DFT results

Mn3Rh (space group No. 115)
functional: LDA
remark: doubtful: it includes the strain energy of another functional's geometry
E_form: 0.0 eV atom⁻¹

K2TlBi2F10 (space group No. 127)
functional: r2SCAN
ρ: 5.96 g cm⁻³
energy above the lowest-energy combination of other phases: 34 meV per atom
cohesive energy: 3.75 eV atom⁻¹

Sr2YFe2GaO7 (space group Cc)
functional: r2SCAN+U
mean atoms-in-molecules (AIM) basin volume for Sr: 16.9 Å^3
mean atoms-in-molecules (AIM) basin volume for Y: 12.5 Å^3
mean atoms-in-molecules (AIM) basin volume for Fe: 10.8 Å^3
mean atoms-in-molecules (AIM) basin volume for Ga: 9.4 Å^3
mean atoms-in-molecules (AIM) basin volume for O: 14.7 Å^3

CuInAl4Se8 (space group No. 5)
functional: r2SCAN shifted to the HSE06 gap
n(0): 2.42
ε_∞: 5.86
RI at 589 nm: 2.58
birefringence Δn at long wavelengths: 0.018
optical anisotropy Δn (589 nm): 0.021
direct optical absorption onset E_onset at 1 μm⁻¹: 2.29 eV

TiCoIrGe (space group No. 119)
functional: r2SCAN
number of electrons in occupied 4s states per Ge atom: 1.4
occupied Ge 4s band center relative to the Fermi level: -10.49 eV
number of electrons in occupied 4p states per Ge atom: 3.1
occupied Ge 4p band center relative to the Fermi level: -4.97 eV

NaAu3HfTe4 (space group P-43m)
functional: PBEsol
volume per atom: 30 Å³ per atom

CaNb3O6 (space group No. 71)
functional: r2SCAN
α_V/3 at 300 K: 6.6 10⁻⁶/K
average linear CTE (300–1000 K): 7.8 10⁻⁶/K
fully quasi-harmonic thermal expansion coefficient at 300 K: 6.8 10⁻⁶/K
electronic contribution to the CTE: -0.1 10⁻⁶/K
average Gruneisen parameter at 300 K: 1.28
rate of pressure rise with temperature at constant volume at 300 K: 3.4 MPa/K

Cs2MnCl2F2 (space group No. 139)
functional: r2SCAN+U+rVV10
electron DOS mass m_de: 0.48 mₑ
CB effective density of states at 300 K: 8.3e+18 cm^-3
energy offset of the next same-spin conduction band: 0.20 eV
m_h*: 27 mₑ
hole DOS mass m_dh: 14 mₑ
effective DOS N_v (T = 300 K): 1.3e+21 cm^-3

Cs2RbOF (space group Cmcm)
functional: r2SCAN+rVV10 shifted to the HSE06 gap
refractive index along the a axis at 589 nm: 1.82
n (E ∥ b, λ = 589 nm): 1.81
index of refraction along c at a wavelength of 589 nm: 1.72

CdBeSe2 (space group No. 122)
functional: r2SCAN+rVV10
calculated lowest direct bandgap: 2.32 eV

trigonal K3ErV2O8
functional: r2SCAN
electron DOS mass m_de: 2.8 mₑ
CB effective density of states at 300 K: 1.2e+20 cm^-3
CB1–CB2 separation: 0.00 eV
m_h*: 3.3 mₑ
hole DOS mass m_dh: 9.4 mₑ
effective DOS N_v (T = 300 K): 7.2e+20 cm^-3

ScNiSb (110) (F-43m)/zinc sulfide (110) (F-43m) stack
functional: r2SCAN+rVV10 with HSE06 band edges
ΔE_v (ScNiSb relative to ZnS): 2.17 eV
ΔE_c (ScNiSb relative to ZnS): -0.870 eV

rock salt indium phosphide (space group No. 225), point defect Sc(In), substitution level 1/16
functional: PET-OMat-S (machine-learned potential)
energy of substitution: -2.3 eV

Ge3Te2Se (space group C2/m), holes
functional: r2SCAN + spin-orbit coupling
remark: The undoped crystal's own electrons and holes change the coefficient by 10 μV/K or more up to 10¹⁸ per cm³ at 300 K, up to 10¹⁹ at 600 K and up to 10²⁰ at 900 K, and the second set's often at heavier doping and lower temperature too. Those values hang on the gap, and on giving electrons and holes the same relaxation time. r2SCAN usually makes a gap too narrow. HSE06 gives these bands a gap of 0.31 eV
max. power factor/τ (Seebeck magnitude ≥ 100 μV/K, T = 300 K): 4.2 ×10¹⁰ W/(m K² s)

Ni2B (dinickel boride) (space group No. 140), (211)-oriented surface
functional: the study of adsorption in HSE06+D4 (starting from r2SCAN's structures)
adsorption energy of carbon from HSE06 with the D4 dispersion correction: 2.11 eV
E_ads of CH3 (HSE06+D4): 0.00 eV
difference in adsorption energies (C minus CH3) at the HSE06-D4 level: 2.11 eV

niobium arsenide (001) (I4_1md)/cobalt sulfarsenide (010) (Pca2_1)
functional: r2SCAN+rVV10
shortest nearest-neighbor distance across the interface: 2.42 angstrom